Simulation summary

Q: What does r²SCAN give for the BeF4Rb2 (100) surface [Pnma, #62] (top layer Rb, then F)?
A: The surface energy is 0.38 J/m².

Task: estimate the r²SCAN result for the (621) surface of Sc5Sn [Cmcm].
Answer: surface energy 1.16 J/m²

Q: What does GGA-PBEsol give for the Au4Ni (100) surface [I4/m, #87] (9.5 Å thick)?
A: The surface energy is 1.54 J/m².

Task: estimate the r²SCAN result for the (001) surface of Y4Mg3Ru2 [P2/m] (ending in Mg over Y).
Answer: surface energy 0.81 J/m²

Q: What does r²SCAN+rVV10 give for the MoSeTe (0001) surface [P-3m1, #164]?
A: The surface energy is 0.19 J/m².

Q: What does r²SCAN give for the AlCdGd3S7 (11-20) surface [P6_3, #173] (top layer Gd, then GdS3, S, Gd and S)?
A: The surface energy is 0.73 J/m².

Q: What does EAM (force field) give for the AlCo4Ti5 (101) surface [P4/mmm, #123] (5.7 Å thick)?
A: The surface energy is 1.67 J/m².

Q: What does r²SCAN give for the As2Ca3F4Hf (01-12) surface [P-3m1, #164]?
A: The surface energy is 0.56 J/m².

Task: estimate the r²SCAN result for the AgInTe3Zn (106) surface [I-42d, #122].
Answer: surface energy 0.32 J/m²

Task: estimate the r²SCAN result for the (100) surface of Na4GaAl2Si3O12Br [Cc] (remark: perhaps lowered by a distortion).
Answer: surface energy 1.12 J/m²

Task: estimate the r²SCAN+U+rVV10 result for the (110) surface of RbMnZrF7 [Cmcm].
Answer: surface energy 0.54 J/m²

Q: What does r²SCAN+rVV10 give for the (10-1) surface of Tm(OH)2Cl [P21/m] (ending in Cl (out of OCl) over Tm, O (out of OCl) and H)?
A: The surface energy is 0.84 J/m².